Calculated properties

Q: What does r2SCAN+rVV10 give for rhombohedral RbPuSeS in R3m, No. 160?
A: The Pu atomic magnetic moment μ(Pu) is 4.77 Bohr magnetons, the Se atomic magnetic moment μ(Se) is -0.07 Bohr magnetons and the S atomic magnetic moment μ(S) is -0.06 Bohr magnetons.

Task: estimate the r2SCAN+rVV10 result for trigonal NaLiPaBr6 in P-31c, No. 163.
Answer: Pa atomic magnetic moment μ(Pa) 0.97 Bohr magnetons